Q: What does r2SCAN+rVV10 give for Sr2SnSb2 (space group P4/mbm, no. 127)?
A: The conventional cell volume is 322.9 Å³ and the number of atoms in the cell is 10.